DFT results

compound & space group & system & functional & remark & Seebeck coefficient (1e+18 cm⁻³ doping, 300 K) [μV/K] & Seebeck coefficient (1e+19 cm⁻³ doping, 300 K) [μV/K] & Seebeck coefficient (1e+20 cm⁻³ doping, 300 K) [μV/K] & Seebeck coefficient (1e+21 cm⁻³ doping, 300 K) [μV/K] \\
\hline
Ag2MgSnTe4 & I-4 & holes & r²SCAN with spin–orbit coupling & The undoped crystal's own electrons and holes change the coefficient by 10 μV/K or more up to 10¹⁸ per cm³ at 600 K and up to 10¹⁹ at 900 K, and the second set's often at heavier doping and lower temperature too. Those values, of which some even have their sign reversed, hang on the gap, and on giving electrons and holes the same relaxation time. r2SCAN usually makes a gap too narrow. HSE06 gives these bands a gap of 0.89 eV & 442 & 259 & 113 & 38 \\